Na2AlH5 [P4/mmm], +3.6% biaxial strain in the (110) plane by LDA → energy at which optical absorption first reaches 10 per micrometre 4.484 eV, optical reflectivity at a wavelength of 589 nm 10.72 %, index of refraction at 589 nm 1.974, imaginary part of the refractive index at 589 nm 0.003, index of refraction at 193 nm 2.169, imaginary part of the refractive index at 193 nm 1.814
Ba2AgZn3Bi4 [P-4m2] by r2SCAN+rVV10 → absorptive part of the interband relative permittivity at 0.5 eV 11, absorptive part of the interband relative permittivity at 0.75 eV 11, absorptive part of the interband relative permittivity at 1 eV 15, absorptive part of the interband relative permittivity at 1.25 eV 14, absorptive part of the interband relative permittivity at 1.5 eV 12, absorptive part of the interband relative permittivity at 2 eV 20
Cr3Si-type Nb₃Pt by r²SCAN → minimum site-exchange energy of two unlike atoms 0.65 eV
As₄Ba₃In₂ [Pnnm, no. 58] by r2SCAN+rVV10 → B/G 1.68, longitudinal wave velocity 3.63 km s⁻¹, shear-wave speed c_s 2.09 km s⁻¹, mean sound velocity v_m 2.32 km s⁻¹, Θ_D 217 K, minimum lattice thermal conductivity 0.43 W/(m K)
RuSe₄Ta [Pmn2₁, no. 31] by r2SCAN+rVV10 → volumetric mass density 7.68 g/cm³
Ag₃O₈P₂ [P1, no. 1] by r²SCAN → elastic tensor component C24 0.7 GPa, elastic tensor component C25 -3.2 GPa, elastic tensor component C26 5.3 GPa, elastic tensor component C34 9.8 GPa, elastic tensor component C35 -0.3 GPa, elastic tensor component C36 -4.5 GPa
CuHg₂InS₄ [Pmn2₁, no. 31], point defect V_Cu (q = 0), Cu-rich by r²SCAN → energy of formation with atoms fixed at their unrelaxed positions 1.29 eV, change in total magnetic moment 0.0 μB
Cu2ZnSnTeSe3 [Cm] by r2SCAN + spin-orbit coupling (remark: The undoped crystal's own electrons and holes change the coefficient by 10 μV/K or more up to 10¹⁹ per cm³ at 300 K, up to 10²⁰ at 600 K and up to 10²⁰ at 900 K, and the second set's often at heavier doping and lower temperature too. Those values, of which some even have their sign reversed, hang on the overlap, and on giving electrons and holes the same relaxation time. r2SCAN can close a real gap. HSE06 gives these bands a gap of 0.48 eV) → undoped thermopower at 300 K with ∇T along the direction of best electrical conduction 16 uV/K, undoped thermopower at 600 K with ∇T along the direction of best electrical conduction -5 uV/K, undoped thermopower at 900 K with ∇T along the direction of best electrical conduction -9 uV/K, 300 K undoped thermopower along the axis of second-highest σ -72 uV/K, 600 K undoped thermopower along the axis of second-highest σ -74 uV/K, 900 K undoped thermopower along the axis of second-highest σ -77 uV/K